Computed values

* C7H9N2O4P (No. 2): r2SCAN+rVV10 shifted to the HSE06 gap static index of refraction (electronic only) 1.71, high-frequency relative permittivity 2.94, n at 589 nm 1.75, zero-frequency electronic birefringence Δn(0) 0.385, Δn(589 nm) 0.434, Abbe value 25
* I6 Li2 Rb1 Sb1 (No. 148): r2SCAN+rVV10 shifted to the HSE06 gap static index of refraction (electronic only) 2.16, high-frequency relative permittivity 4.65, n at 589 nm 2.34, zero-frequency electronic birefringence Δn(0) 0.076, Δn(589 nm) 0.113, Abbe value 7.5
* Ba3Rh(CN)3 (P63/m): r2SCAN shifted to the HSE06 gap static index of refraction (electronic only) 2.60, high-frequency relative permittivity 6.78, n at 589 nm 4.09, zero-frequency electronic birefringence Δn(0) 0.476, Δn(589 nm) 1.535, direct absorption edge (α = 1 μm⁻¹) 1.86 eV
* K1 Na2 O9 P3 (No. 2): r2SCAN shifted to the HSE06 gap static index of refraction (electronic only) 1.54, high-frequency relative permittivity 2.37, n at 589 nm 1.55, zero-frequency electronic birefringence Δn(0) 0.023, Δn(589 nm) 0.024, Abbe value 82
* KAl2(PO4)2(OH)·4H2O (No. 32): r2SCAN+rVV10 shifted to the HSE06 gap static index of refraction (electronic only) 1.55, high-frequency relative permittivity 2.39, n at 589 nm 1.56, zero-frequency electronic birefringence Δn(0) 0.008, Δn(589 nm) 0.009, Abbe value 92 [measured: refractive index 1.534 (minyulite, at 589 nm, middle principal value)]
* Ba2 Cl5 Rb1 (No. 71): r2SCAN+rVV10 shifted to the HSE06 gap static index of refraction (electronic only) 1.66, high-frequency relative permittivity 2.75, n at 589 nm 1.68, zero-frequency electronic birefringence Δn(0) 0.023, Δn(589 nm) 0.025, Abbe value 45
* Ca3 Mg1 Te4 (No. 123): r2SCAN shifted to the HSE06 gap + spin-orbit coupling static index of refraction (electronic only) 2.52, high-frequency relative permittivity 6.34, n at 589 nm 2.74, zero-frequency electronic birefringence Δn(0) 0.004, Δn(589 nm) 0.013, direct absorption edge (α = 1 μm⁻¹) 2.47 eV
* TlPaBr6 (R-3): r2SCAN+rVV10 shifted to the HSE06 gap static index of refraction (electronic only) 2.00, high-frequency relative permittivity 4.02, n at 589 nm 2.10, zero-frequency electronic birefringence Δn(0) 0.007, Δn(589 nm) 0.002, Abbe value 12
* Mg1 O3 Po1 (No. 62): r2SCAN shifted to the HSE06 gap + spin-orbit coupling static index of refraction (electronic only) 2.34, high-frequency relative permittivity 5.49, n at 589 nm 2.46, zero-frequency electronic birefringence Δn(0) 0.116, Δn(589 nm) 0.138, Abbe value 15
* F7 Pm2 Rb1 (No. 65): r2SCAN shifted to the HSE06 gap static index of refraction (electronic only) 1.45, high-frequency relative permittivity 2.09, n at 589 nm 1.45, zero-frequency electronic birefringence Δn(0) 0.010, Δn(589 nm) 0.010, Abbe value 90
* Br8 K1 La2 Na1 (No. 10): r2SCAN+rVV10 shifted to the HSE06 gap static index of refraction (electronic only) 1.78, high-frequency relative permittivity 3.16, n at 589 nm 1.82, zero-frequency electronic birefringence Δn(0) 0.082, Δn(589 nm) 0.094, Abbe value 27
* Bi1 Ca2 Mn1 O6 (No. 36): r2SCAN+U shifted to the HSE06 gap static index of refraction (electronic only) 2.05, high-frequency relative permittivity 4.21, n at 589 nm 2.13, zero-frequency electronic birefringence Δn(0) 0.101, Δn(589 nm) 0.107, Abbe value 15
* Pa1 S6 Tl3 V2 (No. 12): r2SCAN shifted to the HSE06 gap static index of refraction (electronic only) 3.03, high-frequency relative permittivity 9.16, n at 589 nm 3.34, zero-frequency electronic birefringence Δn(0) 0.037, Δn(589 nm) 0.440, direct absorption edge (α = 1 μm⁻¹) 1.29 eV
* K4La3YS8 (R-3m): r2SCAN+rVV10 shifted to the HSE06 gap static index of refraction (electronic only) 2.14, high-frequency relative permittivity 4.59, n at 589 nm 2.24, zero-frequency electronic birefringence Δn(0) 0.112, Δn(589 nm) 0.139, Abbe value 15
* As1 At3 Zn3 (No. 6): r2SCAN shifted to the HSE06 gap + spin-orbit coupling static index of refraction (electronic only) 2.66, high-frequency relative permittivity 7.08, n at 589 nm 2.89, zero-frequency electronic birefringence Δn(0) 0.049, Δn(589 nm) 0.048, direct absorption edge (α = 1 μm⁻¹) 1.30 eV
* guanine (No. 14): r2SCAN+rVV10 shifted to the HSE06 gap static index of refraction (electronic only) 1.83, high-frequency relative permittivity 3.34, n at 589 nm 1.88, zero-frequency electronic birefringence Δn(0) 0.092, Δn(589 nm) 0.087, Abbe value 21
* ordered Mg0.5Hg0.5Se (No. 156): r2SCAN+rVV10 shifted to the HSE06 gap static index of refraction (electronic only) 2.87, high-frequency relative permittivity 8.26, n at 589 nm 3.15, zero-frequency electronic birefringence Δn(0) 0.345, Δn(589 nm) 0.522, direct absorption edge (α = 1 μm⁻¹) 1.17 eV
* C8H16B2CaN4 (No. 68): r2SCAN+rVV10 shifted to the HSE06 gap static index of refraction (electronic only) 1.68, high-frequency relative permittivity 2.82, n at 589 nm 1.71, zero-frequency electronic birefringence Δn(0) 0.071, Δn(589 nm) 0.075, Abbe value 26
* Bi1 Rb4 S8 Sm3 (No. 166): r2SCAN+rVV10 shifted to the HSE06 gap static index of refraction (electronic only) 2.27, high-frequency relative permittivity 5.16, n at 589 nm 2.40, zero-frequency electronic birefringence Δn(0) 0.137, Δn(589 nm) 0.178, Abbe value 13
* Na1 P15 (No. 2): r2SCAN+rVV10 shifted to the HSE06 gap static index of refraction (electronic only) 2.94, high-frequency relative permittivity 8.63, n at 589 nm 3.31, zero-frequency electronic birefringence Δn(0) 0.341, Δn(589 nm) 0.512, direct absorption edge (α = 1 μm⁻¹) 2.32 eV
* Cs3 La2 Np1 S6 (No. 12): r2SCAN+rVV10 shifted to the HSE06 gap static index of refraction (electronic only) 2.19, high-frequency relative permittivity 4.79, n at 589 nm 2.44, zero-frequency electronic birefringence Δn(0) 0.151, Δn(589 nm) 0.389, direct absorption edge (α = 1 μm⁻¹) 2.03 eV
* CaNpF6 (Fm-3m): r2SCAN shifted to the HSE06 gap static index of refraction (electronic only) 1.38, high-frequency relative permittivity 1.91, n at 589 nm 1.39, Abbe value 76, direct absorption edge (α = 1 μm⁻¹) 7.90 eV, calculated optical absorption onset relative to Eg 3.66 eV
* C14H12CaN2O10 (No. 2): r2SCAN+rVV10 shifted to the HSE06 gap static index of refraction (electronic only) 1.72, high-frequency relative permittivity 2.95, n at 589 nm 1.77, zero-frequency electronic birefringence Δn(0) 0.217, Δn(589 nm) 0.253, Abbe value 19
* Cs1 Na1 O6 V2 (No. 15): r2SCAN shifted to the HSE06 gap static index of refraction (electronic only) 1.80, high-frequency relative permittivity 3.23, n at 589 nm 1.85, zero-frequency electronic birefringence Δn(0) 0.106, Δn(589 nm) 0.110, Abbe value 24